With DFT (PBEsol), we obtain for Ga4 In3 P3 Sb4 (R3m) a volume of the conventional unit cell (hexagonal axes, 42 atoms) of 1144 Å³.
Calculations on In4Se3S (Pmn21) with r2SCAN+rVV10 yield a volume of the conventional unit cell of 513.8 Å³ and a number of atoms in the cell of 16.
With r2SCAN meta-GGA, we obtain for Rh1 Ta1 Zn1 (P6_3/mmc) a volume of the conventional unit cell (6 atoms) of 88.80 Å³ and a volume per atom of 14.80 Å³.
Calculations on Au1 Bi1 Te1 (Pca2_1) with r2SCAN meta-GGA yield a volume of the conventional unit cell (Z = 4) of 363.7 Å³ and a volume per atom of 30.31 Å³.
Calculations on Cd1 Te5 Zn4 (Imm2) with SG4 yield a volume of the conventional unit cell of 580.8 Å³, a number of formula units Z of 2 and a volume per atom of 29.04 Å³.
With HSE06 hybrid DFT, we obtain for Ag2 Hf3 (I4/mmm) a volume of the conventional unit cell (Z = 2) of 202.8 Å³.
Calculations on C6 Mo1 Ta3 V2 (P4mm) with r2SCAN+SOC yield a volume of the conventional unit cell (12 atoms) of 124.3 Å³.
With DFT (PBE), we obtain for barium cadmium tantalate (P-3m1) a volume of the conventional unit cell of 225.6 Å³ and a number of atoms in the cell of 15.
With DFT (PBE), we obtain for Al5 Cu1 (R-3c) a volume of the conventional unit cell (hexagonal axes, Z = 6) of 567.8 Å³.
With r2SCAN meta-GGA, we obtain for Ge1 O3 Tl2 (Pnma) a volume of the conventional unit cell of 451.2 Å³ and a number of atoms in the cell of 24.
Calculations on P1 Te1 Y1 Zn1 (R-3m) with rev-vdW-DF2 yield a volume of the conventional unit cell (hexagonal axes) of 599.8 Å³, a number of atoms in the cell of 24 and a volume per atom of 24.99 Å³.
Calculations on α-magnesium sesquicarbide with HSE06 hybrid DFT yield a volume of the conventional unit cell of 125.2 Å³ and a number of formula units Z of 2.
Calculations on Mn6 Si6 Y1 (P6/mmm) with r2SCAN meta-GGA yield a volume of the conventional unit cell of 174.5 Å³, a number of formula units Z of 1 and a volume per atom of 13.42 Å³.
With HSE06 hybrid DFT, we obtain for BaCa2Hg4 (Immm) a volume of the conventional unit cell of 430.5 Å³ and a number of formula units Z of 2.
With DFT (PBE), we obtain for PdGeF6 (R-3) a volume of the conventional unit cell (hexagonal axes, Z = 3) of 327.6 Å³.
With PET-MAD-S 1.6 (machine-learned potential), we obtain for Cu1 Mg4 Zn1 (I422) a volume of the conventional unit cell of 222.6 Å³ and a number of atoms in the cell of 12.
Calculations on As2 Ba1 Pd2 (C2/m) with DFT (PBEsol) yield a volume of the conventional unit cell (10 atoms) of 207.9 Å³.
Calculations on Ag1 Na1 Sn2 Te3 (R3m) with DFT (PBE) yield a volume of the conventional unit cell (hexagonal axes) of 682.3 Å³ and a number of atoms in the cell of 21.
Calculations on Cl1 Se1 Y1 (F-43m) with DFT (PBEsol) yield a volume of the conventional unit cell of 297.3 Å³, a number of atoms in the cell of 12 and a volume per atom of 24.77 Å³.
Calculations on Zr3In2N (P4132) with r2SCAN meta-GGA yield a volume of the conventional unit cell of 438.5 Å³ and a number of atoms in the cell of 24.
Calculations on Ge1 Se3 Ti1 (R-3) with r2SCAN+rVV10 yield a volume of the conventional unit cell (hexagonal axes) of 683.3 Å³ and a number of formula units Z of 6.
Calculations on As2 Ba1 O1 Ti2 (P4/mmm) with DFT (PBE) yield a volume of the conventional unit cell of 121.0 Å³, a number of formula units Z of 1 and a volume per atom of 20.16 Å³.
Calculations on Al1 As1 Ga3 P3 (Amm2) with MACE-MPA-0 (machine-learned potential) yield a volume of the conventional unit cell of 343.5 Å³ and a number of formula units Z of 2.
With DFT (PBEsol), we obtain for Ba3 In1 N3 (P6_3/m) a volume of the conventional unit cell of 325.4 Å³ and a number of formula units Z of 2.